Calculated properties

Task: estimate the r2SCAN result for urusovite (CuAlO(AsO₄)).
Answer: magnitude of the Al quadrupole coupling constant 3.85 MHz, highest-frequency Al NQR line 1.06 MHz, V_zz(As) -4.25 ×10²¹ V/m², EFG asymmetry parameter η at the As site 0.91, magnitude of the As quadrupole coupling constant 31.9 MHz and highest-frequency As NQR line 18.0 MHz

Q: What does r2SCAN give for V₈Cr₂Mn (C2/m)?
A: The magnitude of the Mn quadrupole coupling constant is 4.10 MHz and the highest-frequency Mn NQR line is 1.18 MHz.

Task: estimate the r2SCAN result for NbGa (Cmcm).
Answer: magnitude of the Ga quadrupole coupling constant 2.76 MHz and highest-frequency Ga NQR line 1.44 MHz

Task: estimate the r2SCAN+U result for NaCaFeF₆ (P321).
Answer: magnitude of the Ca quadrupole coupling constant 0.801 MHz and highest-frequency Ca NQR line 0.167 MHz

Q: What does r2SCAN give for K2NbSi6O15 (P-1)?
A: The magnitude of the Nb quadrupole coupling constant is 58.7 MHz and the highest-frequency Nb NQR line is 9.65 MHz.

Task: estimate the r2SCAN result for Ba₂LaMg₉ (R3̄m).
Answer: magnitude of the La quadrupole coupling constant 9.74 MHz and highest-frequency La NQR line 2.09 MHz

Task: estimate the r2SCAN result for Sc₂MnIr₅B₂ (P4/mbm).
Answer: magnitude of the Mn quadrupole coupling constant 4.22 MHz, highest-frequency Mn NQR line 1.26 MHz, magnitude of the B quadrupole coupling constant 0.312 MHz and highest-frequency B NQR line 0.160 MHz

Q: What does r2SCAN give for V2MnIr2CuGa2 (P-4m2)?
A: The magnitude of the Mn quadrupole coupling constant is 0.948 MHz, the highest-frequency Mn NQR line is 0.284 MHz, the V_zz(Cu) is -0.62 ×10²¹ V/m², the EFG asymmetry parameter η at the Cu site is 0.00, the magnitude of the Cu quadrupole coupling constant is 3.31 MHz and the highest-frequency Cu NQR line is 1.65 MHz.

Q: What does r2SCAN give for La₃NiPt₂ZnSn₂ (Amm2)?
A: The magnitude of the Zn quadrupole coupling constant is 5.57 MHz, the highest-frequency Zn NQR line is 1.64 MHz, the V_zz(Sn) is 11.5 ×10²¹ V/m² and the EFG asymmetry parameter η at the Sn site is 0.91.

Task: estimate the r2SCAN result for Ca2Pt3InAl4 (P-4m2).
Answer: magnitude of the In quadrupole coupling constant 108 MHz and highest-frequency In NQR line 18.0 MHz

Q: What does r2SCAN+rVV10 give for K₃Cr₃TaSe₈ (R3̄m)?
A: The magnitude of the Cr quadrupole coupling constant is 8.38 MHz and the highest-frequency Cr NQR line is 4.19 MHz.

Task: estimate the r2SCAN result for matlockite-type CaClF.
Answer: magnitude of the Cl quadrupole coupling constant 4.37 MHz, highest-frequency Cl NQR line 2.19 MHz, V_zz(F) 0.60 ×10²¹ V/m² and EFG asymmetry parameter η at the F site 0.00

Q: What does r2SCAN give for Sr₂SbO₂Se₂ (C2/m)?
A: The magnitude of the Sb quadrupole coupling constant is 166 MHz, the highest-frequency Sb NQR line is 49.1 MHz, the V_zz(O) is 7.12 ×10²¹ V/m², the EFG asymmetry parameter η at the O site is 0.09, the magnitude of the O quadrupole coupling constant is 4.41 MHz and the highest-frequency O NQR line is 1.32 MHz.

Q: What does r2SCAN give for Fe₁₄CoGe (Cmmm)?
A: The magnitude of the Ge quadrupole coupling constant is 9.46 MHz and the highest-frequency Ge NQR line is 1.48 MHz.

Q: What does r2SCAN give for BaPd₂Ga₃ (Cmcm)?
A: The magnitude of the Pd quadrupole coupling constant is 66.8 MHz and the highest-frequency Pd NQR line is 18.9 MHz.

Q: What does r2SCAN+U give for CaMnF6 (C2/m)?
A: The magnitude of the Mn quadrupole coupling constant is 0.344 MHz and the highest-frequency Mn NQR line is 0.092 MHz.

Task: estimate the r2SCAN+rVV10 result for Ca₄PtBiO (I4mm).
Answer: magnitude of the O quadrupole coupling constant 1.20 MHz and highest-frequency O NQR line 0.359 MHz

Q: What does r2SCAN give for MgCoIn₄ (I4/mcm)?
A: The magnitude of the Co quadrupole coupling constant is 55.5 MHz, the highest-frequency Co NQR line is 11.9 MHz, the V_zz(In) is -10.2 ×10²¹ V/m², the EFG asymmetry parameter η at the In site is 0.75, the magnitude of the In quadrupole coupling constant is 190 MHz and the highest-frequency In NQR line is 30.2 MHz.

Q: What does r2SCAN give for ZnAl4 (I4/m)?
A: The magnitude of the Al quadrupole coupling constant is 1.38 MHz and the highest-frequency Al NQR line is 0.365 MHz.

Task: estimate the r2SCAN+rVV10 result for RaLaAgTe₃ (Cmcm).
Answer: magnitude of the La quadrupole coupling constant 11.0 MHz and highest-frequency La NQR line 2.28 MHz

Q: What does r2SCAN give for VCoPt (Cmcm)?
A: The magnitude of the Co quadrupole coupling constant is 20.7 MHz and the highest-frequency Co NQR line is 4.40 MHz.

Q: What does r2SCAN give for ScHfTi2As2 (I4mm)?
A: The magnitude of the Hf quadrupole coupling constant is 1327 MHz, the highest-frequency Hf NQR line is 284 MHz, the V_zz(Ti) is -2.48 ×10²¹ V/m², the EFG asymmetry parameter η at the Ti site is 0.64, the magnitude of the Ti quadrupole coupling constant is 14.8 MHz and the highest-frequency Ti NQR line is 3.04 MHz.

Q: What does r2SCAN give for NaLiB₂N₂H₁₀ (P1̄)?
A: The magnitude of the Li quadrupole coupling constant is 0.180 MHz and the highest-frequency Li NQR line is 0.090 MHz.

Task: estimate the r2SCAN result for La₁₂Ni₆Ga (Im3̄).
Answer: magnitude of the Ni quadrupole coupling constant 26.8 MHz, highest-frequency Ni NQR line 13.9 MHz and V_zz(Ga) 0.00 ×10²¹ V/m²